1. ordered Mg0.5Zn0.5Al2O4 (space group #38): DFT-LDA (remark: doubtful: it includes the strain energy of another functional's geometry) formation enthalpy -3.03 eV/atom
2. TlTaI6 (space group #15): r2SCAN+rVV10 formation enthalpy -0.58 eV/atom
3. Y2BiPuO8 (space group #65): r2SCAN meta-GGA formation enthalpy -2.74 eV/atom
4. MnNi2Al5 (space group #139): r2SCAN meta-GGA formation enthalpy -0.44 eV/atom